Simulation summary

crystal & space group & system & functional & remark & result \\
\hline
SrLaPS & R3m & - & DFT-PBEsol & without LO-TO splitting & highest optical phonon frequency at Γ 263 cm⁻¹ \\
K2ZnTe2 & Ibam & T = 300 K & r2SCAN+rVV10 & - & median phonon group velocity (heat-carrying modes, minimum-κ direction) 1.0 km s⁻¹; median relaxation time of heat-carrying phonons along the lowest-κ direction 13 ps \\
LuNaPo$_2$ & R$\bar{3}$m & - & r2SCAN shifted to the HSE06 gap + spin-orbit coupling & - & long-wavelength refractive index 3.03; electronic contribution to the dielectric constant 9.21; refractive index n (λ = 589 nm) 3.99; birefringence Δn at long wavelengths 0.322; Δn at 589 nm 0.718; direct absorption edge (α = 1 μm⁻¹) 1.41 eV \\
Y3ONS2 & C2/m & - & a photodiode's simulation (drift-diffusion, with HSE06's gap and AMSET on r2SCAN's bands) & - & photodiode 3 dB bandwidth 3.33 GHz; efficiency-bandwidth product 3.33 GHz; saturation current density J$_{sat}$ 444.3 A/cm²; QE at 266 nm 100 % \\
YGaS3 & Ama2 & - & r2SCAN+rVV10 & - & density 3.34 g/cc; formation energy with respect to competing phases 63 meV/atom; E$_{coh}$ 4.89 eV atom⁻¹ \\
Ru$_2$TaZr & P4/mmm & - & DFT-PBEsol & - & V/N 16 Å3/atom \\
KLiPO$_3$F·H$_2$O & P2$_1$/c & - & DFT-r2SCAN & - & energy above the convex hull 36 meV/atom; E$_{coh}$ 4.44 eV atom⁻¹; density 2.29 g/cc \\
HfZr3O8 & P1 & interstitial O & r2SCAN with HSE06 band edges & - & 0–0 transition energy for electron capture starting from charge state 0 2.97 eV; classical barrier for electron capture by multiphonon emission at a center of charge 0 0.00 eV \\
TiO2 & I41/amd & Mo migration by the interstitial mechanism, anatase, charge +6 & DFT-HSE06 & - & migration energy (E$_m$) for three-dimensional transport 2.67 eV \\
La6In2Ge & P-62m & - & DFT-r2SCAN & - & 5d-projected local density of states at the Fermi level per eV per lanthanum atom 0.74; 4f-projected local density of states at the Fermi level per eV per lanthanum atom 0.073; 5s-projected local density of states at the Fermi level per eV per indium atom 0.023; 5p-projected local density of states at the Fermi level per eV per indium atom 0.45; 4s-projected local density of states at the Fermi level per eV per germanium atom 0.023; 4p-projected local density of states at the Fermi level per eV per germanium atom 0.18 \\
MnHf$_5$Sb$_2$ & I4/mcm & (101) face, 4.9 Å film & DFT-PBEsol & - & magnetization M 0.0 Bohr magnetons per atom \\
In$_3$BiS$_6$ & P2$_1$/m & - & r2SCAN+rVV10 shifted to the HSE06 gap & - & computed absorption onset relative to the band gap 0.18 eV; direct absorption edge (α = 10 μm⁻¹) 2.84 eV; direct absorption coefficient at 589 nm 0.00 per μm; ideal PCE at 0.5 μm absorber thickness (direct transitions only) 11.6 % \\
Ba2GdO3Br & P4/nmm & - & DFT-r2SCAN & - & VB1–VB2 splitting in the spin channel of the VBM 0.00 eV \\
SnGe$_5$ & Imm2 & - & GFN1-xTB (tight binding) & without LO-TO splitting & highest optical phonon frequency at Γ 243 cm⁻¹ \\
amorphous Se-As-Si-Sb (19 at.% As, 18 at.% Si and 5 at.% Sb, balance Se) & - & - & r2SCAN with HSE06's shift & a learned potential made the glass; this method failed a lab check: Tauc gap, between like materials & computed E$_{Tauc}$ 1.889 eV \\
InNb3O9 & P21 & - & DFT-r2SCAN & - & elastic constant C$_{44}$ 25.8 GPa; elastic constant C$_{55}$ 99.5 GPa; elastic constant C$_{66}$ 14.4 GPa; elastic constant C$_{15}$ -12.7 GPa; elastic constant C$_{25}$ -3.9 GPa; elastic constant C$_{35}$ -34.8 GPa \\
Pb$_2$FeNaO$_6$ & R3 & - & DFT-PBEsol & doubtful & min. optical phonon freq. at Γ (imag. as negative) 95.57 cm⁻¹ \\
Li$_2$ZrP$_2$O$_8$ & P$\bar{3}$ & - & DFT-r2SCAN & - & energy above the convex hull 60 meV/atom; E$_{coh}$ 5.73 eV atom⁻¹; density 3.14 g/cc \\
In$_2$Si$_4$O$_{11}$ & P$\bar{1}$ & - & rVV10 & - & Voigt–Reuss–Hill shear modulus 25.32 GPa; VRH-averaged elastic modulus E 67.33 GPa; ν$_H$ 0.330 \\
NpTlSbO6 & Imma & - & r2SCAN+U & - & mean net atomic charge of Tl from Bader analysis 0.86 e; mean net atomic charge of Np from Bader analysis 2.90 e; mean net atomic charge of Sb from Bader analysis 3.12 e; mean net atomic charge of O from Bader analysis -1.15 e \\
delafossite AlCuO$_2$ & R$\bar{3}$m & Al on the Cu site, in the growth that favours it most & r2SCAN with HSE06 band edges & - & E$_{form}$ (E$_F$ at midgap) 5.41 eV \\
SnPtF$_6$ & C2/m & - & r2SCAN+rVV10 & - & Pt RMS displacement per axis at 0 K 0.034 Å; Sn RMS displacement per axis at 0 K 0.037 Å; F RMS displacement per axis at 0 K 0.068 Å \\
C10H16O4 & P21 & - & r2SCAN+rVV10 & - & valence-band separation E$_{v1}$ − E$_{v2}$ 0.00 eV \\
ordered Cd$_{0.6}$Mg$_{0.4}$Se$_{0.2}$Te$_{0.8}$ & R3m & - & DFT-r2SCAN & - & V/N 33 Å3/atom \\
ZrCuSiAs-type ZnLaAsO & - & - & DFT-r2SCAN & - & V/N 19 Å3/atom \\
HfMn2 & P63/mmc & - & DFT-r2SCAN & - & incompressibility 93 GPa \\
Pd2Te & P63/mmc & - & MS0 & - & ΔH$_f$ -0.3 eV atom⁻¹ \\
Zr$_2$ON$_2$ & P1 & - & DFT-r2SCAN & - & V/N 13 Å3/atom \\
ThLi$_4$Se$_4$ & C2/m & - & DFT-HSE06 & - & computed bandgap energy 2.8 eV \\
NiAu2GaO6 & C2/c & - & r2SCAN+U & - & VB1–VB2 splitting in the spin channel of the VBM 0.00 eV \\
Rb2FePu3O12 & C2/m & - & DFT-r2SCAN & - & computed bandgap energy 0.8 eV \\
NpBa$_2$Na$_3$Se$_6$ & C2/m & - & r2SCAN+rVV10 & - & hole mass 8° off [10$\bar{1}$] 5.8 m0; m$_h$* along b 6.0 m0; hole mass 3° off [101] 8.5 m0 \\